Simulation summary

Within r2SCAN with spin–orbit coupling, ZrFe4In (F-43m) is found to have a μ$_{orb}$ of Zr (spins ∥ a) of -0.020 μ_B and a μ$_{orb}$ of Fe (spins ∥ a) of 0.047 μ_B.

Within r2SCAN with spin–orbit coupling, Co2MnAl (Fm-3m) is found to have a μ$_{orb}$ of Co (spins ∥ a) of 0.009 μ_B and a μ$_{orb}$ of Mn (spins ∥ a) of 0.013 μ_B.

AlCrV$_{2}$ (P4/mmm) was studied in r2SCAN with spin–orbit coupling, where its m$_{L}$(V) with spins along the c direction equals -0.021 μ_B and its μ$_{orb}$ of V (spins ∥ a) equals -0.023 μ_B.

ZnPtPdNi (I$\bar{4}$m2) was studied in r2SCAN with spin–orbit coupling, where its m$_{L}$(Ni) with spins along the c direction equals 0.067 μ_B and its μ$_{orb}$ of Pt (spins ∥ a) equals 0.064 μ_B.

Mn$_{8}$La$_{21}$Si$_{7}$C$_{12}$ (Fm$\bar{3}$m) was studied in r2SCAN with spin–orbit coupling, where its μ$_{orb}$ of Mn (spins ∥ a) equals 0.003 μ_B.

Within r2SCAN with spin–orbit coupling, NbCrMnO$_{6}$ (P4$_{2}$nm) is found to have a m$_{L}$(Cr) with spins along the c direction of -0.027 μ_B and a μ$_{orb}$ of Cr (spins ∥ a) of -0.025 μ_B.

Within r2SCAN with spin–orbit coupling, TiFe2Pt (P4/mmm) is found to have a m$_{L}$(Pt) with spins along the c direction of 0.045 μ_B and a μ$_{orb}$ of Pt (spins ∥ a) of 0.042 μ_B.

CoNiBa$_{2}$N$_{2}$ (Pmmm) was studied in r2SCAN with spin–orbit coupling, where its m$_{L}$(Ni) with spins along the c direction equals 0.003 μ_B, its m$_{L}$(Co) with spins along the c direction equals 0.079 μ_B, its orbital magnetic moment of nickel with spins along the b axis equals 0.003 μ_B and its orbital magnetic moment of cobalt with spins along the b axis equals 0.069 μ_B.

Within r2SCAN with spin–orbit coupling, GaCrTi$_{2}$ (P4/mmm) is found to have a m$_{L}$(Ti) with spins along the c direction of -0.004 μ_B, a m$_{L}$(Cr) with spins along the c direction of -0.006 μ_B and a μ$_{orb}$ of Ti (spins ∥ a) of -0.005 μ_B.